r2SCAN+rVV10 predicts that monoclinic KSb2 (C2/m) has an energy above the convex hull of 0.0 meV/atom, a cohesive energy E_c of 2.56 eV/atom, a calculated density of 4.46 g/cm3 and a formation energy with SOC of -0.390 eV/atom.
r²SCAN predicts that hexagonal Zn2Au6Ag (P-62m) has an EFG tensor eigenvalue V_zz for Ag of 3.67 ×10²¹ V/m², an Ag quadrupolar asymmetry parameter η_Q of 0.00, an EFG tensor eigenvalue V_zz for Zn of 4.82 ×10²¹ V/m², a Zn quadrupolar asymmetry parameter η_Q of 0.00, an unsigned quadrupole coupling constant (QCC) of Zn of 14.2 MHz and a highest Zn NQR frequency of 4.26 MHz.
HSE predicts that a substitutional antimony impurity at the germanium site in trigonal Cu2SrGeS4 (P3221) has a (1+/0) level relative to the valence band maximum of 1.26 eV, a (1+/0) level's depth below the conduction band minimum of 1.12 eV, a (0/1−) level relative to the valence band maximum of 1.37 eV and a (0/1−) level's depth below the conduction band minimum of 1.02 eV.
r²SCAN predicts that tetragonal Au7Co (I4/mmm) (remark: doubtful: it includes the strain energy of another functional's geometry) has an E_f of 0.13 eV/atom.
r2SCAN + SOC predicts that K2CeCl6 (C2/m) has a valence-band spin-splitting energy of 0.00 meV, a spin-splitting coefficient α_VB of 0.00 eV Å, a conduction-electron spin splitting of 0.00 meV and a spin-splitting coefficient α for conduction electrons of 0.00 eV Å.
HSE gives S on P's site in Zn7P10 (Fdd2) (site 16b at 0.08 0.25 0.21) (remark: further charges may be stable) a (1+/0) level relative to the valence band maximum of 2.10 eV and a (1+/0) level's depth below the conduction band minimum of 0.02 eV.
HSE predicts that Sr2CrVO6 (Fm-3m) has a computed min. direct gap of 2.14 eV.
DD-RSH-CAM gives S vacancy in Ge2P2S6 (Pc) (site 2a at 0.97 0.23 0.55) (remark: further charges may be stable) a (1−/2−) level relative to the valence band maximum of 2.71 eV and a (1−/2−) level's depth below the conduction band minimum of 0.49 eV.